[PBE0] α-quartz SiO2 (P3221), C on Si's site next to interstitial Cu (remark: the host may rearrange around C_Si–Cu_i(-1); C_Si–Cu_i(-2) can rearrange into a lower defect; the host may rearrange around C_Si–Cu_i(-2); some electrons of C_Si–Cu_i(-2) may be the host's own; C_Si–Cu_i can rearrange into a lower defect): transition level ε(-1/-2) measured from the VBM = 7.96 eV
[HSE06+D3(BJ)] C6H10N2O4 (Ibam) (remark: without LO-TO splitting): highest optical phonon frequency at Γ = 3279 1/cm
[r²SCAN+U+rVV10] Rb2WCl4F2 (C2/m): energy above hull (E_hull) = 6 meV per atom, ρ = 4.14 g/cm^3
[PBEsol] SnPbMg2SeTe3 (Pm): lowest zone-center optical phonon frequency (negative if imaginary) = 31.62 1/cm
[r²SCAN+rVV10] K5CuAs2 (P63/mmc): As 4p orbital occupancy per atom = 4.7, centre of gravity of the occupied As 4p states with respect to the top of the valence band = -1.09 eV
[r²SCAN+U] Cs2Cu3CrF12 (R-3m): F 2p orbital occupancy per atom = 5.7, centre of gravity of the occupied F 2p states with respect to the top of the valence band = -2.99 eV
[HSE06] KNiPO4·H2O (Pmn21), (100) surface, ending in O over H, from the bulk band edges: surface ionisation energy = 7.09 eV
[r²SCAN+rVV10] C6H8N10S2Zn (P-1): elastic stiffness constant C24 = -2.5 GPa, elastic stiffness constant C25 = 0.7 GPa, elastic stiffness constant C26 = -3.4 GPa, elastic stiffness constant C34 = 5.2 GPa, elastic stiffness constant C35 = 1.3 GPa, elastic stiffness constant C36 = 1.6 GPa
[r²SCAN with HSE06 band edges] layered hexagonal MgMoN2, native Mo interstitial: no. of unpaired electrons for defect charge +3 = 1, no. of unpaired electrons for defect charge +2 = 0.00, no. of unpaired electrons for defect charge +1 = 1, no. of unpaired electrons for defect charge 0 = 0.00
[r2SCAN] CrNi14As (P4/mmm): Ni–Ni nearest-neighbor distance = 2.46 Å, shortest Cr–Ni bond length = 2.49 Å, shortest Ni–As bond length = 2.49 Å
[r²SCAN+rVV10 with HSE06 band edges] iron diarsenide (010) [Pnnm]/scandium aluminate (001) [Pnma] interface: barrier height for holes going from FeAs2 to ScAlO3 = 2.40 eV, barrier height for electrons going from ScAlO3 to FeAs2 = -2.81 eV
[r²SCAN with HSE06's shift] amorphous IZO (In:Zn = 57:43) (remark: a learned potential made the glass): refractive index n at λ = 633 nm = 2.162
[r2SCAN] SnGe2O4 (P4_2/mbc), T/K = 600: κph ∥ a = 3.6 W/(m·K), lattice thermal conductivity along the b axis = 3.6 W/(m·K), κL,c = 5.6 W/(m·K)
[r²SCAN+U+rVV10] Mn3F8·12H2O (P-1): incompressibility = 30 GPa
[r2SCAN] Y2Ni16Zn (R3m): EFG Vzz (Zn) = 1.74 ×10²¹ V/m², electric field gradient asymmetry η at the zinc nucleus = 0.00, absolute value of eQV_zz/h at the zinc nucleus = 5.15 MHz, Zn NQR frequency ν_NQR (highest line) = 1.54 MHz
[GAM] Hf2ZrSn2S10 (Cm) (remark: doubtful: it includes the strain energy of another functional's geometry): E_f = -0.73 eV per atom
[MS-PBEl] Ni2Te3 (R-3m), pressurized to 4.5 GPa: theoretical bandgap energy = 0.00 eV
[WC] RbYS2 (P6_3/mmc), under biaxial strain of +2.25% in the (10-10) plane: lowest zone-center optical phonon frequency (negative if imaginary) = 42.21 1/cm
[PBEsol] Ba3Bi4O9 (R32): ρ = 7.577 g/cm^3, mean nearest-neighbor separation = 2.270 Å, cell length a = 6.293 Å, unit cell dimension c = 26.68 Å, average distance from the Bi site to the atoms in its nearest-neighbour shell = 2.421 Å
[r2SCAN] ZrNi4In (F-43m): E_f = -0.38 eV per atom
[r²SCAN+rVV10] Ca6ZrSe8 (Fm-3m): V/N = 26.8 Å³/atom
[r2SCAN] KMnRuO6 (P312): theoretical direct band gap = 0.62 eV
[r²SCAN with HSE06 band edges] double perovskite Ba2ScTaO6, W-for-Ta substitution (remark: further charges may be stable): no. of unpaired electrons for defect charge +1 = 0.00, no. of unpaired electrons for defect charge 0 = 1, no. of unpaired electrons for defect charge -1 = 2, no. of unpaired electrons for defect charge -2 = 3
[PET-MAD-S 1.6 (machine-learned potential)] MgHg3S3Se (R3m): incompressibility = 53 GPa
[r2SCAN] TiMn4Sn (F-43m): average net Bader charge per Ti atom = 1.25 e, average net Bader charge per Mn atom = -0.22 e, average net Bader charge per Sn atom = -0.37 e
[r2SCAN] Cu2Mo2O5 (Pmm2): max. atomic moment = 0.19 Bohr magnetons, Js = 0.00 T, abs(P(EF)) = 0.00 %
[r²SCAN+rVV10] amorphous Si77Y23 oxide (remark: a learned potential made the glass): mass density = 2.914 g/cm^3, elastic modulus (E) = 67.909 GPa, mean number of nearest neighbours around a cation = 4.498, average distance between bonded atoms = 1.838 Å, formation energy per atom (E_form) = -3.155 eV per atom
[r²SCAN+rVV10] C12H12CoS (C2): EFG Vzz (Co) = 12.3 ×10²¹ V/m², electric field gradient asymmetry η at the cobalt nucleus = 0.98, absolute value of eQV_zz/h at the cobalt nucleus = 125 MHz, Co NQR frequency ν_NQR (highest line) = 24.0 MHz, EFG Vzz (S) = 15.4 ×10²¹ V/m², electric field gradient asymmetry η at the sulfur nucleus = 0.47
[r2SCAN] BaAg2NbS4 (I222): V/N = 24.8 Å³/atom
[r²SCAN+rVV10] AgSb4Te7 (P-3m1): EFG Vzz (Ag) = 0.37 ×10²¹ V/m², electric field gradient asymmetry η at the silver nucleus = 0.00
[r2SCAN] AgTeSe2 (I4mm): width of the energy range where the principal components of Re ε differ in sign = 1.16 eV, mean imaginary dielectric constant ε₂ due to interband transitions at wavelengths of 800 to 2500 nm = 32
[r2SCAN] Pr5Bi4Te (I4/m): lowest of the three principal plasma energies = 3.03 eV, intermediate-to-maximum principal plasma frequency ratio = 0.98, solar absorptance αs (flat surface) = 61 %, visible light transmission (VLT) at 10 nm film thickness = 34 %, plasmonic quality factor −ε1/ε2 at 633 nm = 0.00, R(633 nm) = 40 %